Calculations on ZrAu₂Ga (Fm3̄m, no. 225) with DFT-PBEsol yield an electronic density of states near the Fermi level (within about 0.2 eV) of 0.356 states/eV per atom, a second-order elastic constant C11 of 142.3 GPa, a second-order elastic constant C12 of 145.9 GPa, a second-order elastic constant C44 of 31.56 GPa, a direction-averaged Drude plasma frequency of 5.555 eV and a ρ × λ (directional average) of 12.89 10⁻¹⁶ Ω m².

Calculations on the Au₂Cu₂SnBi(100) surface (I4mm, no. 107) (film 6.3 angstroms in thickness) with hybrid DFT (HSE06) yield a calculated energy gap of 0.0 eV.

Calculations on Zr₂FePtSb₂ (I4̄2d, no. 122) with DFT (r2SCAN) yield a hydrostatic pressure coefficient of the energy gap of 7.0 meV/GPa, a calculated band-gap deformation potential dE_g/d ln V of -1.02 eV, a calculated hydrostatic deformation potential of the lowest direct gap (dE/d ln V) of -1.84 eV and an incompressibility K of 146 GPa.

Calculations on Ag8In3Au (R3m) with SG4 (remark: doubtful: the k-mesh, or the interpolation on it, may be too coarse) yield an electronic density of states near the Fermi level (within about 0.4 eV) of 0.361 states/eV per atom.

With HSE06+D3(BJ), we obtain for As₃Se₂SCl₃ (R3, no. 146) a direction-averaged hole mass m_h (harmonic mean) of 0.867 m_0, a polycrystalline shear modulus in the Voigt-Reuss-Hill approximation of 16.87 GPa, an E_VRH of 43.46 GPa, a frequency of the highest optical mode at Γ in the computed cell of 327.1 cm⁻¹, a mixing enthalpy with respect to P3m1 AsSeCl and P3m1 AsSCl of 0.464 meV atom⁻¹ and a Voigt-Reuss-Hill Poisson ratio ν_VRH of 0.288.

Calculations on FeNi₂Rh₅ (I4/mmm, no. 139) with DFT (r2SCAN) yield a logarithmic volume derivative of the magnetic moment of 1.37 and an incompressibility K of 237 GPa.

With DFT (r2SCAN), we obtain for Zn₂TaN₃ (Cmc2₁, no. 36) an energy above the hull (EAH) of 0.0 meV atom⁻¹, an E_coh of 4.90 eV/atom, a ρ of 7.78 g/cm3 and a SOC-corrected formation energy of -0.688 eV/atom.

Calculations on HfB (Cmcm) with DFT (r2SCAN) yield a density of states at the Fermi energy including spin-orbit interaction of 0.39 per eV per atom and a cohesion energy calculated with SO coupling of 6.89 eV/atom.

Calculations on Pb₄Cd₂Se₅Te (P3̄m1, no. 164) with DFT (r2SCAN) yield an electron band mass of 0.17 m_0.

Calculations on Zr₂CuIn (I4/mmm, no. 139) with DFT (r2SCAN) yield a Fermi-level DOS projected onto Zr 4d orbitals (per eV per Zr atom) of 1.29, a Fermi-level DOS projected onto Cu 3d orbitals (per eV per Cu atom) of 0.11, a Fermi-level DOS projected onto In 5s orbitals (per eV per In atom) of 0.026 and a Fermi-level DOS projected onto In 5p orbitals (per eV per In atom) of 0.26.

Calculations on Rh₂Zn₃Ga₂ (C2/m, no. 12) with DFT (r2SCAN) yield a CIE 1976 lightness of 73, a CIELAB a* of 1, a CIELAB b* of -2 and a chroma C* of 2.

Calculations on Au₇Zn₂Al (P3m1, no. 156) with DFT (r2SCAN) yield an absorption cross section per particle volume (C_abs/V) for a small sphere immersed in water, 400 to 700 nm of 24 μm²/μm³ and an absorption cross section per particle volume (C_abs/V) for a small sphere immersed in water, 700 to 1350 nm of 1.1 μm²/μm³.

Calculations on electrons in BaSnV2O8 (C2/m) with HSE06+SOC yield a maximum S²σ/τ at 300 K of 16 ×10¹⁰ W/(m K² s), a maximum S²σ/τ at 600 K of 25 ×10¹⁰ W/(m K² s) and a maximum S²σ/τ at 900 K of 28 ×10¹⁰ W/(m K² s).

With DFT (r2SCAN), we obtain for the (11-20) surface of Sr4RuO6 (R-3c) (ending in 2 Sr over 2 O, from the bulk band edges) a surface IP of 2.1 eV.

With r2SCAN+U, we obtain for SrFe₂O₄ (Pnma, no. 62) a shear modulus of 89 GPa and a Young modulus of 227 GPa.

With r2SCAN+U, we obtain for CuCoGaO₄ (Imma, no. 74) (calculated at 600 K) a third-order anharmonic force in classically sampled thermal configurations as a percent of the harmonic force of 23, a percentage contribution of four-phonon processes to the scattering of heat-carrying phonons of 7 and a Wigner coherence term as a percentage of total κ_L of 4.

With DFT (r2SCAN), we obtain for Rb₂Ta₃MoO₁₂ (R3̄m, no. 166) a minimum Mo–O interatomic distance of 1.90 Å, a minimum Ta–O interatomic distance of 1.97 Å and a minimum Rb–O interatomic distance of 3.22 Å.

Calculations on Ga₇BN₈ (Cm, no. 8) with G0W0 with spin-orbit coupling yield a calculated energy gap of 3.7 eV.

Calculations on Ba₃SrN₂F₂ (Cm, no. 8) with DFT (r2SCAN) (remark: signs depend on the cell's orientation) yield a SHG tensor component d33 of 20.9 pm/V, a SHG tensor component d32 of -12.6 pm/V, a SHG tensor component d11 of -9.46 pm/V, a SHG tensor component d13 of 8.53 pm/V, a SHG tensor component d12 of 7.16 pm/V and a SHG tensor component d31 of -3.57 pm/V.

Calculations on the (101) surface of EuIrSi3 (I4mm) (ending in half a plane of Eu over Si) with DFT (r2SCAN) yield a WF of 3.1 eV.

With DFT (r2SCAN), we obtain for the (10-10) surface of Hf (P6/mmm) (ending in Hf over Hf) a half the trace of the surface stress tensor (tensile positive) of 3.1 N/m.

With hybrid DFT (HSE06), we obtain for Ti3Sb (I4/mmm) an electronic density of states near the Fermi level (within about 0.4 eV) of 0.640 states/eV per atom, a spin polarization P close to the Fermi level of 16.62 % and a largest local magnetic moment (spin contribution) of 1.026 μ_B.

Calculations on Ir2InGa (P4/mmm) with DFT (r2SCAN) yield a Fermi-level DOS projected onto Ir 5d orbitals (per eV per Ir atom) of 0.38, a Fermi-level DOS projected onto In 5s orbitals (per eV per In atom) of 0.014, a Fermi-level DOS projected onto In 5p orbitals (per eV per In atom) of 0.12, a Fermi-level DOS projected onto Ga 4s orbitals (per eV per Ga atom) of 0.016 and a Fermi-level DOS projected onto Ga 4p orbitals (per eV per Ga atom) of 0.10.

Calculations on Pr₃P₂ (C2/m, no. 12) with r2SCAN+D4 yield a ρ of 5.29 g/cm3, an energy above the convex hull of competing phases of 44 meV atom⁻¹ and a density of states at the Fermi level of 0.66 per eV per atom.